| Formula | Symmetry | Method | Mean distance from the W site to its 6 nearest neighbours [Å] |
|---|---|---|---|
| Se5 Te1 W3 | Cm, #8 | rev-vdW-DF2 | 2.579 |